| crystal | symmetry | functional | unit cell volume (Z = 1) [Å³] |
|---|---|---|---|
| orthorhombic Ga3Cu5Cr2 | Pmmm | r2SCAN | 130.5 |